Within r2SCAN+rVV10, Sr2InO3Br [P4/nmm] is found to have an electric field gradient Vzz at In of 6.65 ×10²¹ V/m², an asymmetry parameter η of the In EFG tensor of 0.00, a size of the In NMR quadrupolar coupling CQ of 124 MHz, a highest nuclear quadrupole resonance frequency of indium of 20.7 MHz, an electric field gradient Vzz at Br of 2.08 ×10²¹ V/m² and an asymmetry parameter η of the Br EFG tensor of 0.00.